Simulation summary

Formula  Space group  Functional  Result
RbNaPbO3  C2/c  r²SCAN shifted to the HSE06 gap  RI (589 nm, ⊥ bc plane) 1.92; refractive index n in the crystallographic c direction at λ = 589 nm 1.99; refractive index nb at 589 nm 2.03
C₁₆H₁₀Cl₄O₆Zn  #2  r²SCAN+rVV10 shifted to the HSE06 gap  refractive index n at 28° from [100] (λ = 589 nm) 1.70; RI at 589 nm (32° from the c axis) 1.78; principal refractive index at 589 nm (47° from b) 1.91
BaF₄  #11  r²SCAN shifted to the HSE06 gap  RI at 589 nm (34° from the c axis) 1.51; principal refractive index at 589 nm (3° from b) 1.51; refractive index n at 36° from [100] (λ = 589 nm) 3.77
C4H6N4O  P21/c  r²SCAN+rVV10 shifted to the HSE06 gap  refractive index n at 12° from [100] (λ = 589 nm) 1.68; refractive index nb at 589 nm 1.75; RI at 589 nm (19° from the c axis) 1.90
Rb₂CoPt₂Se₄  #12  r²SCAN+rVV10 shifted to the HSE06 gap  principal refractive index at 589 nm (10° from b) 2.77; RI at 589 nm (56° from the c axis) 3.08; refractive index n at 26° from [100] (λ = 589 nm) 3.31
CoW3(PO4)6  R3  r²SCAN+U shifted to the HSE06 gap  refractive index at 589 nm (E ⊥ c) 1.92; refractive index n in the crystallographic c direction at λ = 589 nm 1.85
BaTaF₇  #11  r²SCAN shifted to the HSE06 gap  refractive index n at 10° from [100] (λ = 589 nm) 1.56; refractive index nb at 589 nm 1.56; 589 nm index of refraction with vibration direction nearly normal to (001) 1.57
HgMnSe2  P3m1  r²SCAN+rVV10 shifted to the HSE06 gap  refractive index at 589 nm (E ⊥ c) 3.40; refractive index n in the crystallographic c direction at λ = 589 nm 2.58
KP₄N₇  #31  r²SCAN shifted to the HSE06 gap  na(589 nm) 2.00; refractive index nb at 589 nm 1.96; refractive index n in the crystallographic c direction at λ = 589 nm 1.96
KCaBO3  P63/mmc  r²SCAN shifted to the HSE06 gap  refractive index at 589 nm (E ⊥ c) 1.66; refractive index n in the crystallographic c direction at λ = 589 nm 1.64
Sr₂OI₂  #72  r²SCAN+rVV10 shifted to the HSE06 gap  na(589 nm) 1.99; refractive index nb at 589 nm 2.01; refractive index n in the crystallographic c direction at λ = 589 nm 1.99
RbZn₂(SeO₃)₂(OH)  #2  r²SCAN shifted to the HSE06 gap  principal refractive index at 589 nm (26° from b) 1.68; RI at 589 nm (35° from the c axis) 1.78; refractive index n at 27° from [100] (λ = 589 nm) 1.79
Nb₂OsPtSn₂  #122  r²SCAN shifted to the HSE06 gap  refractive index at 589 nm (E ⊥ c) 6.65; refractive index n in the crystallographic c direction at λ = 589 nm 6.57
Tm₄N₂S₃  #12  r²SCAN shifted to the HSE06 gap  RI at 589 nm (50° from the c axis) 2.47; refractive index n at 12° from [100] (λ = 589 nm) 2.53; refractive index nb at 589 nm 2.54
CaPdIO6  P-31c  r²SCAN shifted to the HSE06 gap  refractive index at 589 nm (E ⊥ c) 2.48; refractive index n in the crystallographic c direction at λ = 589 nm 1.98
Rb₂KSbF₆  #146  r²SCAN shifted to the HSE06 gap  refractive index at 589 nm (E ⊥ c) 1.55; refractive index n in the crystallographic c direction at λ = 589 nm 1.53
SrCuBe₂F₈  #12  r²SCAN shifted to the HSE06 gap  refractive index nb at 589 nm 1.38; RI at 589 nm (25° from the c axis) 1.39; refractive index n at 31° from [100] (λ = 589 nm) 1.40
C₂₃H₃₂N₄  #1  r²SCAN+rVV10 shifted to the HSE06 gap  refractive index n at 26° from [100] (λ = 589 nm) 1.75; principal refractive index at 589 nm (30° from b) 1.78; RI at 589 nm (41° from the c axis) 1.93
Hg₃HfO₂F₆  #166  r²SCAN+rVV10 shifted to the HSE06 gap  refractive index at 589 nm (E ⊥ c) 1.95; refractive index n in the crystallographic c direction at λ = 589 nm 1.72
NaLiMnO₃  #12  r²SCAN+U shifted to the HSE06 gap  n(589 nm, E ⊥ ab) 2.13; refractive index nb at 589 nm 2.28; na(589 nm) 2.36
KMg₂Cd₂As₃  #166  r²SCAN+rVV10 shifted to the HSE06 gap  refractive index at 589 nm (E ⊥ c) 3.34; refractive index n in the crystallographic c direction at λ = 589 nm 3.28
CmI3  R-3  r²SCAN+rVV10 shifted to the HSE06 gap  refractive index at 589 nm (E ⊥ c) 2.13; refractive index n in the crystallographic c direction at λ = 589 nm 2.09
KSrP  #62  r²SCAN+rVV10 shifted to the HSE06 gap  na(589 nm) 2.72; refractive index nb at 589 nm 2.68; refractive index n in the crystallographic c direction at λ = 589 nm 2.72
chlorofluoromethane  #4  r²SCAN+rVV10 shifted to the HSE06 gap  refractive index n at 43° from [100] (λ = 589 nm) 1.50; refractive index nb at 589 nm 1.51; RI at 589 nm (24° from the c axis) 1.66
KCaRhCl₆  #163  r²SCAN+rVV10 shifted to the HSE06 gap  refractive index at 589 nm (E ⊥ c) 1.83; refractive index n in the crystallographic c direction at λ = 589 nm 1.81
RhSi2O(PO4)3  P321  r²SCAN shifted to the HSE06 gap  refractive index at 589 nm (E ⊥ c) 1.63; refractive index n in the crystallographic c direction at λ = 589 nm 1.65
lanthanum hafnium oxynitride  #24  r²SCAN shifted to the HSE06 gap  na(589 nm) 2.47; refractive index nb at 589 nm 2.40; refractive index n in the crystallographic c direction at λ = 589 nm 2.32
C₁₂H₉NO₃  #2  r²SCAN+rVV10 shifted to the HSE06 gap  refractive index n at 46° from [100] (λ = 589 nm) 1.54; principal refractive index at 589 nm (39° from b) 1.89; RI at 589 nm (44° from the c axis) 2.67
MgScInTe3  Cmcm  r²SCAN+rVV10 shifted to the HSE06 gap  na(589 nm) 4.22; refractive index nb at 589 nm 3.96; refractive index n in the crystallographic c direction at λ = 589 nm 4.06
RbBiBeS₃  #11  r²SCAN shifted to the HSE06 gap + SOC  refractive index n at 15° from [100] (λ = 589 nm) 2.42; RI at 589 nm (31° from the c axis) 2.99; refractive index nb at 589 nm 3.01
C5H4NBr3  C2/m  r²SCAN+rVV10 shifted to the HSE06 gap  refractive index nb at 589 nm 1.66; RI at 589 nm (39° from the c axis) 1.94; refractive index n at 35° from [100] (λ = 589 nm) 2.12
Pb₂Bi₂Te₄S  #164  r²SCAN+rVV10 shifted to the HSE06 gap  refractive index at 589 nm (E ⊥ c) 7.08; refractive index n in the crystallographic c direction at λ = 589 nm 6.58